Simulation summary

compound; space group; method; total magnetic moment [μB/formula unit]
CoSBr; Pmmn; DFT (PBE); 0.01